DFT results

We ran r2SCAN meta-GGA on monoclinic Al5TiZn2 [C2/m] and found that its convex hull distance ΔE_hull is 60 meV/atom, its cohesive energy E_c is 3.36 eV atom⁻¹, its density of states at the Fermi level is 0.30 per eV per atom, its Sommerfeld constant without mass enhancement is 5.68 mJ/(mol K²) and its crystallographic density D_x is 4.11 g/cc.